DFT results

Crystal & Symmetry & Method & Sommerfeld constant [mJ/(mol K²)] \\
\hline
CuAsS & Pmn21 & PBEsol+DMFT & 2.076 \\